Calculated properties

Ag6Sn (R-3m); DFT (r2SCAN); interband ε2 (3 eV): 8.3; interband ε2 (5 eV): 3.4
La4CuGa3 (P4/mmm); DFT (r2SCAN); interband ε2 (0.5 eV): 36; interband ε2 (0.75 eV): 36; interband ε2 (1 eV): 44; interband ε2 (1.25 eV): 35; interband ε2 (1.5 eV): 33; interband ε2 (2 eV): 25
Mg2HfPd3 (Cmmm); DFT (r2SCAN); interband ε2 (0.5 eV): 72; interband ε2 (0.75 eV): 33; interband ε2 (1 eV): 25; interband ε2 (1.25 eV): 23; interband ε2 (1.5 eV): 15; interband ε2 (2 eV): 8.5
FeNi (C2/m); DFT (r2SCAN); interband ε2 (3 eV): 16; interband ε2 (5 eV): 5.6
Pt8Ga2Sb (C2/m); DFT (r2SCAN); interband ε2 (3 eV): 14; interband ε2 (5 eV): 7.8
SrAg2In (P63/mmc); DFT (r2SCAN); interband ε2 (3 eV): 5.0; interband ε2 (5 eV): 4.3
FePd6Ag (P4/mmm); DFT (r2SCAN); interband ε2 (0.5 eV): 39; interband ε2 (0.75 eV): 43; interband ε2 (1 eV): 47; interband ε2 (1.25 eV): 42; interband ε2 (1.5 eV): 34; interband ε2 (2 eV): 23
ErRuGe (Pnma); DFT (r2SCAN); interband ε2 (0.5 eV): 45; interband ε2 (0.75 eV): 27; interband ε2 (1 eV): 22; interband ε2 (1.25 eV): 26; interband ε2 (1.5 eV): 21; interband ε2 (2 eV): 16